Calculated properties

Within HSE06 with spin-orbit coupling where it matters, at 300 K, InAl2P3 (Imm2) is found to have a HSE06 electron DOS mass of 0.51 mₑ.
Ba2CaP2 (Cmcm, no. 63) was studied in HSE06 with spin-orbit coupling where it matters, at 300 K, where its HSE06 electron DOS mass equals 0.48 mₑ.
CdAu2SiO4 (I-4) was studied in HSE06 with spin-orbit coupling where it matters, at 300 K, where its HSE06 electron DOS mass equals 0.54 mₑ.